Calculated properties

Cs2CuPdI5 (space group Pmm2) by r2SCAN+rVV10 => electron DOS mass 0.32 m₀, effective electron mass m$_{n}$* in the direction of lowest mass 0.27 m₀, largest principal value of the conduction-band effective mass tensor 0.43 m₀, energy of the next band above the CBM at the same k-point, relative to the CBM 3.28 eV, density of states effective mass of holes m$_{dh}$ 2.43 m₀, hole effective mass in the lightest direction 1.01 m₀
Mn$_{3}$SeS$_{2}$ (space group Immm) by r2SCAN+rVV10 => electron DOS mass 3.41 m₀, effective electron mass m$_{n}$* in the direction of lowest mass 1.30 m₀, largest principal value of the conduction-band effective mass tensor 2.35 m₀, energy of the next band above the CBM at the same k-point, relative to the CBM 0.49 eV, density of states effective mass of holes m$_{dh}$ 0.50 m₀, hole effective mass in the lightest direction 0.22 m₀
CsScCdPo3 (space group Cmcm) by r2SCAN+rVV10 => electron DOS mass 2.18 m₀, effective electron mass m$_{n}$* in the direction of lowest mass 0.32 m₀, largest principal value of the conduction-band effective mass tensor 13.58 m₀, energy of the next band above the CBM at the same k-point, relative to the CBM 0.11 eV, density of states effective mass of holes m$_{dh}$ 0.53 m₀, hole effective mass in the lightest direction 0.14 m₀
In$_{4}$TeSe$_{5}$ (space group P1) by r2SCAN+rVV10 => electron DOS mass 0.15 m₀, effective electron mass m$_{n}$* in the direction of lowest mass 0.14 m₀, largest principal value of the conduction-band effective mass tensor 0.17 m₀, energy of the next band above the CBM at the same k-point, relative to the CBM 0.74 eV, density of states effective mass of holes m$_{dh}$ 1.25 m₀, hole effective mass in the lightest direction 0.39 m₀
ZnLiNaO$_{2}$ (space group C2/m) by r2SCAN => electron DOS mass 0.40 m₀, effective electron mass m$_{n}$* in the direction of lowest mass 0.35 m₀, largest principal value of the conduction-band effective mass tensor 0.46 m₀, energy of the next band above the CBM at the same k-point, relative to the CBM 3.72 eV, density of states effective mass of holes m$_{dh}$ 5.24 m₀, hole effective mass in the lightest direction 0.70 m₀
GaInSi$_{2}$Te$_{6}$ (space group R3) by r2SCAN+rVV10 => electron DOS mass 1.29 m₀, effective electron mass m$_{n}$* in the direction of lowest mass 0.31 m₀, largest principal value of the conduction-band effective mass tensor 0.81 m₀, energy of the next band above the CBM at the same k-point, relative to the CBM 0.60 eV, density of states effective mass of holes m$_{dh}$ 3.33 m₀, hole effective mass in the lightest direction 0.42 m₀
WYSrNaO$_{6}$ (space group F$\bar{4}$3m) by r2SCAN => electron DOS mass 4.56 m₀, effective electron mass m$_{n}$* in the direction of lowest mass 0.71 m₀, largest principal value of the conduction-band effective mass tensor 0.71 m₀, energy of the next band above the CBM at the same k-point, relative to the CBM 1.54 eV, density of states effective mass of holes m$_{dh}$ 8.65 m₀, hole effective mass in the lightest direction 2.34 m₀
Hg3As4O12 (space group P-31m) by r2SCAN => electron DOS mass 0.23 m₀, effective electron mass m$_{n}$* in the direction of lowest mass 0.18 m₀, largest principal value of the conduction-band effective mass tensor 0.26 m₀, energy of the next band above the CBM at the same k-point, relative to the CBM 2.43 eV, density of states effective mass of holes m$_{dh}$ 2.82 m₀, hole effective mass in the lightest direction 0.61 m₀
SnI$_{2}$ (space group Pmmn) by r2SCAN => electron DOS mass 1.56 m₀, effective electron mass m$_{n}$* in the direction of lowest mass 0.08 m₀, largest principal value of the conduction-band effective mass tensor 6.18 m₀, energy of the next band above the CBM at the same k-point, relative to the CBM 0.00 eV, density of states effective mass of holes m$_{dh}$ 1.37 m₀, hole effective mass in the lightest direction 0.22 m₀
AsTeCl (space group C2/m) by r2SCAN+rVV10 => electron DOS mass 0.47 m₀, effective electron mass m$_{n}$* in the direction of lowest mass 0.21 m₀, largest principal value of the conduction-band effective mass tensor 0.54 m₀, energy of the next band above the CBM at the same k-point, relative to the CBM 1.51 eV, density of states effective mass of holes m$_{dh}$ 1.09 m₀, hole effective mass in the lightest direction 0.23 m₀
CuNa$_{2}$Sb (space group Cmcm) by r2SCAN+rVV10 => electron DOS mass 0.41 m₀, effective electron mass m$_{n}$* in the direction of lowest mass 0.20 m₀, largest principal value of the conduction-band effective mass tensor 0.72 m₀, energy of the next band above the CBM at the same k-point, relative to the CBM 0.09 eV, density of states effective mass of holes m$_{dh}$ 0.59 m₀, hole effective mass in the lightest direction 0.43 m₀
SrCa2Sb2 (space group P-3m1) by r2SCAN+rVV10 => electron DOS mass 1.48 m₀, effective electron mass m$_{n}$* in the direction of lowest mass 0.57 m₀, largest principal value of the conduction-band effective mass tensor 0.98 m₀, energy of the next band above the CBM at the same k-point, relative to the CBM 1.12 eV, density of states effective mass of holes m$_{dh}$ 0.94 m₀, hole effective mass in the lightest direction 0.28 m₀
SnO (space group P2$_{1}$/c) by r2SCAN => electron DOS mass 1.48 m₀, effective electron mass m$_{n}$* in the direction of lowest mass 0.33 m₀, largest principal value of the conduction-band effective mass tensor 3.07 m₀, energy of the next band above the CBM at the same k-point, relative to the CBM 1.21 eV, density of states effective mass of holes m$_{dh}$ 1.05 m₀, hole effective mass in the lightest direction 0.38 m₀
NbS$_{2}$Br$_{2}$ (space group C2/m) by r2SCAN+rVV10 => electron DOS mass 1.34 m₀, effective electron mass m$_{n}$* in the direction of lowest mass 0.79 m₀, largest principal value of the conduction-band effective mass tensor 2.78 m₀, energy of the next band above the CBM at the same k-point, relative to the CBM 0.65 eV, density of states effective mass of holes m$_{dh}$ 4.85 m₀, hole effective mass in the lightest direction 1.35 m₀
chalcopyrite MgSiN$_{2}$ (space group I$\bar{4}$2d) by r2SCAN => electron DOS mass 0.42 m₀, effective electron mass m$_{n}$* in the direction of lowest mass 0.39 m₀, largest principal value of the conduction-band effective mass tensor 0.45 m₀, energy of the next band above the CBM at the same k-point, relative to the CBM 0.85 eV, density of states effective mass of holes m$_{dh}$ 4.38 m₀, hole effective mass in the lightest direction 1.54 m₀
Sn$_{2}$BaRaO$_{6}$ (space group P4/mmm) by r2SCAN => electron DOS mass 0.18 m₀, effective electron mass m$_{n}$* in the direction of lowest mass 0.18 m₀, largest principal value of the conduction-band effective mass tensor 0.18 m₀, energy of the next band above the CBM at the same k-point, relative to the CBM 4.06 eV, density of states effective mass of holes m$_{dh}$ 7.71 m₀, hole effective mass in the lightest direction 2.05 m₀
Bi$_{2}$Sr$_{4}$O (space group I4mm) by r2SCAN+rVV10 => electron DOS mass 0.30 m₀, effective electron mass m$_{n}$* in the direction of lowest mass 0.19 m₀, largest principal value of the conduction-band effective mass tensor 0.91 m₀, energy of the next band above the CBM at the same k-point, relative to the CBM 0.33 eV, density of states effective mass of holes m$_{dh}$ 0.84 m₀, hole effective mass in the lightest direction 0.28 m₀
Pb$_{5}$Ba$_{3}$S$_{8}$ (space group Pmm2) by r2SCAN+rVV10 => electron DOS mass 0.90 m₀, effective electron mass m$_{n}$* in the direction of lowest mass 0.26 m₀, largest principal value of the conduction-band effective mass tensor 1.41 m₀, energy of the next band above the CBM at the same k-point, relative to the CBM 0.15 eV, density of states effective mass of holes m$_{dh}$ 0.64 m₀, hole effective mass in the lightest direction 0.41 m₀
Na2Ge(BO3)2 (space group R-3m) by r2SCAN => electron DOS mass 0.47 m₀, effective electron mass m$_{n}$* in the direction of lowest mass 0.43 m₀, largest principal value of the conduction-band effective mass tensor 0.58 m₀, energy of the next band above the CBM at the same k-point, relative to the CBM 1.83 eV, density of states effective mass of holes m$_{dh}$ 2.08 m₀, hole effective mass in the lightest direction 1.05 m₀
BiBr3 (space group R-3) by r2SCAN+D4 => electron DOS mass 1.07 m₀, closest approach in energy of the next band to the lowest conduction band in the vicinity of the CBM 0.59 eV, effective electron mass m$_{n}$* in the direction of lowest mass 0.58 m₀, largest principal value of the conduction-band effective mass tensor 4.60 m₀, energy of the next band above the CBM at the same k-point, relative to the CBM 0.84 eV, density of states effective mass of holes m$_{dh}$ 5.36 m₀
chalcopyrite InLiTe$_{2}$ by r2SCAN+rVV10 => electron DOS mass 0.26 m₀, effective electron mass m$_{n}$* in the direction of lowest mass 0.26 m₀, largest principal value of the conduction-band effective mass tensor 0.32 m₀, energy of the next band above the CBM at the same k-point, relative to the CBM 0.74 eV, density of states effective mass of holes m$_{dh}$ 0.83 m₀, hole effective mass in the lightest direction 0.65 m₀
LaAgSe2 (space group P-421m) by r2SCAN => electron DOS mass 0.31 m₀, effective electron mass m$_{n}$* in the direction of lowest mass 0.28 m₀, largest principal value of the conduction-band effective mass tensor 0.35 m₀, energy of the next band above the CBM at the same k-point, relative to the CBM 0.67 eV, density of states effective mass of holes m$_{dh}$ 0.73 m₀, hole effective mass in the lightest direction 0.59 m₀
Sn$_{2}$MgCaO$_{6}$ (space group R3) by r2SCAN => electron DOS mass 0.35 m₀, effective electron mass m$_{n}$* in the direction of lowest mass 0.33 m₀, largest principal value of the conduction-band effective mass tensor 0.39 m₀, energy of the next band above the CBM at the same k-point, relative to the CBM 3.49 eV, density of states effective mass of holes m$_{dh}$ 18.93 m₀, hole effective mass in the lightest direction 4.73 m₀
SnCsBr$_{2}$Cl (space group Pmc2$_{1}$) by r2SCAN+rVV10 => electron DOS mass 0.46 m₀, effective electron mass m$_{n}$* in the direction of lowest mass 0.08 m₀, largest principal value of the conduction-band effective mass tensor 1.19 m₀, energy of the next band above the CBM at the same k-point, relative to the CBM 0.38 eV, density of states effective mass of holes m$_{dh}$ 0.15 m₀, hole effective mass in the lightest direction 0.10 m₀